Calculated properties

We ran r2SCAN on tetragonal Ag4ZrSc (space group P4/mmm, No. 123) and found that its states at the Fermi level is 0.30 per eV per atom.